compound & method & remark & long-wavelength transverse optical (TO) phonon frequency [cm⁻¹] & measured \\
\hline
zircon-type YVO4 & r2SCAN meta-GGA & the highest polar mode's & 824 & - \\
B1 KBr & r2SCAN+rVV10 & - & 125 & zone-centre TO phonon 113 cm⁻¹ (infrared reflectivity oscillator fit) \\